DFT results

## YCo5 (11-21) on a cubic TaN (100) substrate
r2SCAN+rVV10 results
work of separation W_sep: 3.25 J/m^2
closest atomic contact across the interface: 2.00 Å
ΔΦ (film relative to the substrate): 0.98 eV